According to r²SCAN, Mg$_2$In$_9$Bi (space group P4/mmm, no. 123) has an electronic DOS at the Fermi energy of 0.40 per eV per atom.
At the r²SCAN level, KNa$_4$Ag$_3$F$_{12}$ (space group Im-3, no. 204) shows an electric field gradient asymmetry η at the silver nucleus of 0.33, an electric field gradient V$_{zz}$ at F of 13.8 ×10²¹ V/m² and an electric field gradient asymmetry η at the fluorine nucleus of 0.05.
According to GGA-PBEsol, Ba$_2$OTe (space group P4/nmm, no. 129) ((001) biaxial strain, ε = -2%) has a calculated minimum direct energy gap of 1.623 eV. Experiment gives unstrained Ba2OTe (P4/nmm) an optical gap of 3.0 eV (approximate value).
According to r2SCAN+U, BaFeF6 (space group R-3m) has a bandwidth of hyperbolic dispersion of 0.19 eV and an average interband dielectric loss factor ε″ over the 800–2500 nm band of 0.02.
At the HSE06 with spin–orbit coupling level, AgHg$_2$InS$_4$ (space group Cm, no. 8) shows an intrinsic thermopower at 600 K of -429 uV/K and an intrinsic thermopower at 900 K of -296 uV/K.
At the HSE06 with spin–orbit coupling level, holes in pharmacolite (CaHAsO$_4$·2H$_2$O) (remark: The holes are so heavy that they may hop rather than move in bands, which the calculation assumes) shows a S (300 K, doping 1e+18 cm⁻³) of 764 uV/K, a S (300 K, doping 1e+19 cm⁻³) of 565 uV/K, a S (300 K, doping 1e+20 cm⁻³) of 367 uV/K and a S (300 K, doping 1e+21 cm⁻³) of 167 uV/K.
According to BEEF-vdW, Pt$_2$Zr$_2$O (space group P4/mmm, no. 123) has a stiffness matrix element C33 of 262.6 GPa, a stiffness matrix element C44 of 46.04 GPa, a Poisson's ratio ν$_H$ in the Hill approximation of 0.368, a speed of sound (longitudinal, polycrystalline) of 4.412 km s⁻¹, a shear sound speed (polycrystalline) of 2.016 km s⁻¹ and a Debye temperature from elastic constants of 266.1 K.
According to r2SCAN+rVV10, Fd-3m ZnGa2O4(100) on P4/nmm BaZrN2(001) has a shortest distance across the interface of 1.89 Å and an interfacial dipole of 2.98 eV.
According to r2SCAN+U, Sr$_2$Mn(OH)$_6$ (space group P2$_1$/c, no. 14) has a Θ$_{CW}$ of -5.8 K.
At the r²SCAN level, rutile PbO$_2$ shows a 400–700 nm absorption cross section per volume of a sphere in water in the small-particle limit of 7.7 μm²/μm³ and a 700–1350 nm absorption cross section per volume of a sphere in water in the small-particle limit of 4.1 μm²/μm³.
According to r2SCAN+rVV10, CrPSe$_4$ (space group C2/m, no. 12) has a sliding energy barrier of 4.54 meV/Å² and an interlayer sliding barrier (at the harder gap if there are two) of 4.54 meV/Å².
At the r2SCAN+rVV10 level, a single Hg ↔ Mg site swap in MgHgTe$_2$ (space group R3m, no. 160) (charge: 0) shows a ΔE for site exchange of a nearby atom pair of 0.02 eV.
At the r2SCAN+D4 level, hexagonal GeSb4Te7 (space group P-3m1) shows a shear modulus of 21 GPa and a Young's modulus of elasticity of 52 GPa.
At the r2SCAN+U+rVV10 level, CsTl$_2$VCl$_6$ (space group R-3, no. 148) shows a hole effective mass in the ab plane of 4.4 m₀ and a hole eff. mass (c direction) of 18 m₀.
At the r²SCAN level, Ti4Fe5Zn (space group P4/mmm) shows an interband part of Im ε(ω) at a photon energy of 3 eV of 18 and an interband part of Im ε(ω) at a photon energy of 5 eV of 8.5.
At the r²SCAN level, Ca$_2$TiIrO$_6$ (space group P2$_1$/c, no. 14) shows a calculated VBM–CBM gap of 0.00 eV.
At the r²SCAN level, Y3Ir2Ge3 (space group Cmcm) shows a heat of formation of -1.02 eV/atom.
According to r²SCAN, V$_2$FeCo (space group P4/mmm, no. 123) has an unscreened intraband plasma energy of 4.14 eV, a ħω of the lowest plasmon of 16.32 eV, a solar absorptance of an opaque sample of 41 %, a luminous transmittance of a 10 nm thick film of 15 %, a bandwidth of hyperbolic dispersion of 0.00 eV and an average interband dielectric loss factor ε″ over the 800–2500 nm band of 39.
At the GGA-PBEsol level, As₃Cd₂KZn₂ (space group R-3m) shows a bulk modulus B of 40 GPa.
At the LDA level, Ta$_4$CuNi$_2$ (space group Cmmm, no. 65) shows a D(E) averaged from about 0.2 eV below to about 0.2 eV above E$_F$ of 0.980 states/eV per atom.
At the r2SCAN+rVV10 level, RbRhUSe$_3$ (space group Cmcm, no. 63) shows a Bader volume averaged over Rb sites of 26.5 Å^3, a Bader volume averaged over Rh sites of 19.6 Å^3, a Bader volume averaged over U sites of 19.3 Å^3 and a Bader volume averaged over Se sites of 30.3 Å^3.
According to r²SCAN, Co$_2$BC$_3$ (space group Fmmm, no. 69) (remark: doubtful) has a spin polarization around the Fermi energy of -58.40 % and a largest atomic spin magnetic moment of 1.359 Bohr magnetons.
At the r2SCAN+U level, Bi$_2$NiSnO$_6$ (space group P2$_1$/c, no. 14) shows a bulk-to-shear modulus ratio of 2.49, a longitudinal elastic wave velocity (v$_l$) of 5.20 km s⁻¹, a sound velocity v$_T$ (shear mode) of 2.66 km s⁻¹, a Debye velocity of 2.98 km s⁻¹, a T$_{Debye}$ of 381 K and a κ$_{min}$ of 1.1 W/(m K).
At the r2SCAN+rVV10 with HSE06 band edges level, a Mg atom occupying an In lattice site (Mg$_{\mathrm{In}}$) in Bi$_4$In$_2$S$_9$ (space group P-3c1, no. 165) shows a (0/-) thermodynamic transition level above the valence band edge of 0.01 eV and a (0/-) thermodynamic transition level below the conduction band edge of 1.25 eV.